Task: estimate the DFT-PBEsol result for K_Eu in Ag5Eu (No. 191) (sublattice concentration 1/6).
Answer: density of states within about 0.4 eV of the Fermi level 1.254 states/eV per atom, spin polarisation near the Fermi level 71.55 %, net spin moment of the cell 35.89 μB and largest spin moment on one atom 6.880 μB

Q: What does r²SCAN+SOC give for SnAu2Cu2Sc (No. 44)?
A: The density of states within about 0.4 eV of the Fermi level is 0.496 states/eV per atom.

Task: estimate the DFT-PBEsol result for Pd6Y2PS7 (No. 8) (short dopant–dopant distance).
Answer: density of states within about 0.4 eV of the Fermi level 0.258 states/eV per atom

Task: estimate the vdW-DF-C09 result for Au_Ni (next to 12 Al) in Al8Ni3 (No. 12) (sublattice concentration 1/9).
Answer: density of states within about 0.4 eV of the Fermi level 0.473 states/eV per atom

Q: What does optB88-vdW give for 3R-TaS2 (R3m)?
A: The density of states within about 0.4 eV of the Fermi level is 0.643 states/eV per atom.

Task: estimate the DFT-HSE06 result for B_C in CaC6 (No. 194) (2.08% B doping).
Answer: density of states within about 0.4 eV of the Fermi level 0.165 states/eV per atom

Q: What does DFT (LDA) give for Ti2SiSb3 (No. 115)?
A: The density of states within about 0.4 eV of the Fermi level is 0.408 states/eV per atom.

Q: What does DFT-r2SCAN give for Sn substituting for Ga (8-fold site) in La2Pt4PdGa3 (C222) (1 in 9)?
A: The density of states within about 0.4 eV of the Fermi level is 0.459 states/eV per atom.

Q: What does DFT-r2SCAN give for v_Ni^0 in CuNiMo (No. 187) (cell size N_atoms = 36)?
A: The density of states within about 0.4 eV of the Fermi level is 0.480 states/eV per atom.

Task: estimate the MS0 result for Ti2ZrO (No. 74) (remark: doubtful: the cells may differ in a second way, such as a distortion that only some of them made, so their differences needn't come from the stated change).
Answer: density of states within about 0.4 eV of the Fermi level 0.568 states/eV per atom and energy of mixing from Zr3O and Ti3O in the R-3c structure -32.42 meV/atom

Task: estimate the DFT (LDA) result for W8SiC3 (No. 166).
Answer: density of states within about 0.4 eV of the Fermi level 0.601 states/eV per atom

Task: estimate the DFT-HSE06 result for Co5NiS8 (F-43m) (remark: doubtful: the cells may be in different spin or electronic states, so their differences needn't come from the stated change).
Answer: density of states within about 0.4 eV of the Fermi level 0.416 states/eV per atom

Q: What does DFT-PBEsol give for FeCo2B (Pnma) (+1% biaxial strain in the (100) plane, other dimensions held)?
A: The density of states within about 0.4 eV of the Fermi level is 0.946 states/eV per atom, the spin polarisation near the Fermi level is -52.66 %, the largest spin moment on one atom is 2.317 μB, the energy relative to the unstrained cell is 3.035 meV/atom and the mean in-plane stress, positive in tension is 5.114 GPa.

Q: What does WC give for Si2GeP4 (No. 74)?
A: The density of states within about 0.4 eV of the Fermi level is 0.404 states/eV per atom and the energy of mixing from Ge3P4 and Si3P4 in the Fd-3m structure is 23.43 meV/atom.

Q: What does DFT-PBEsol give for Ir6Hf3InMg2 (No. 71)?
A: The density of states within about 0.4 eV of the Fermi level is 0.266 states/eV per atom.

Q: What does DFT-r2SCAN give for Hf5Ti3Ta6 (Pm)?
A: The density of states within about 0.4 eV of the Fermi level is 1.104 states/eV per atom.

Q: What does mBEEF give for Ta4ZrNbW2Co4 (Amm2) (+0.75% biaxial strain in the (001) plane)?
A: The density of states within about 0.4 eV of the Fermi level is 0.907 states/eV per atom.

Task: estimate the optPBE-vdW result for a neutral Zn vacancy (site 3 of 3) in La2Zn4SnGe3 (P-4m2) (30-atom cell).
Answer: density of states within about 0.4 eV of the Fermi level 0.326 states/eV per atom

Q: What does rVV10 give for ReV3S6Se2 (No. 44) (with the lattice vectors of Ta3ReS6Se2)?
A: The density of states within about 0.4 eV of the Fermi level is 0.312 states/eV per atom, the spin polarisation near the Fermi level is -32.33 % and the largest spin moment on one atom is 0.883 μB.

Q: What does DFT-PBEsol give for Si_C (next to 2 Mo, 1 Ti and 3 Zr) in MoTiZr2C4 (No. 2) (sublattice concentration 1/16)?
A: The density of states within about 0.4 eV of the Fermi level is 0.337 states/eV per atom.

Q: What does optB88-vdW give for Au_Rh (10-fold site) in Ga6Rh4Y (No. 187) (sublattice concentration 1/12)?
A: The density of states within about 0.4 eV of the Fermi level is 0.419 states/eV per atom.

Q: What does DFT-PBEsol give for Hf substituting for Sr (site 2 of 2) in Sr3TaAl2O9 (P-3m1) (1 in 9)?
A: The density of states within about 0.4 eV of the Fermi level is 0.300 states/eV per atom.

Task: estimate the TPSS result for ordered Mo0.5W0.5Pt (No. 12).
Answer: density of states within about 0.4 eV of the Fermi level 0.643 states/eV per atom

Q: What does TPSS give for HgGeSb2 (No. 122)?
A: The density of states within about 0.4 eV of the Fermi level is 0.117 states/eV per atom.

Q: What does HISS give for TiTa2Si3C6 (No. 156)?
A: The density of states within about 0.4 eV of the Fermi level is 0.240 states/eV per atom, the shear modulus (Hill average) is 99.82 GPa, the Young's modulus (Hill average) is 260.5 GPa, the elastic constant C11 is 413.6 GPa, the elastic constant C12 is 139.8 GPa and the elastic constant C13 is 122.5 GPa.

Q: What does DFT-r2SCAN give for Ge_Au in purple gold (AuAl2) (sublattice concentration 1/8)?
A: The density of states within about 0.4 eV of the Fermi level is 0.227 states/eV per atom.

Task: estimate the DFT-r2SCAN result for Ni4Co4AsP3 (No. 107) (remark: doubtful: the average over energy may be far from the value at the Fermi level itself, and can even change the other way).
Answer: density of states within about 0.4 eV of the Fermi level 0.356 states/eV per atom

Q: What does DFT-r2SCAN give for In2Sc4BN7 (No. 107)?
A: The density of states within about 0.4 eV of the Fermi level is 0.231 states/eV per atom.

Task: estimate the DFT (LDA) result for Co_Ti^0 in Co2CrTi (No. 123) (cell size N_atoms = 32).
Answer: density of states within about 0.4 eV of the Fermi level 1.077 states/eV per atom, spin polarisation near the Fermi level 29.42 %, net spin moment of the cell 34.52 μB and largest spin moment on one atom 2.152 μB

Task: estimate the HISS result for SnInPt2Ba2Ge4 (No. 99) (m/n superlattice, m = 2, n = 2).
Answer: density of states within about 0.4 eV of the Fermi level 0.283 states/eV per atom

Q: What does DFT-r2SCAN give for a neutral Sc vacancy (next to 12 Cu, 3 Pd and 1 Sc) in Sc3PdCu8 (P3m1) (36-atom cell)?
A: The density of states within about 0.4 eV of the Fermi level is 0.572 states/eV per atom.

Task: estimate the DFT-r2SCAN result for Al_Mg (next to 4 Ag and 4 Mg) in AgLaMg2 (No. 216) (sublattice concentration 1/16).
Answer: density of states within about 0.4 eV of the Fermi level 0.498 states/eV per atom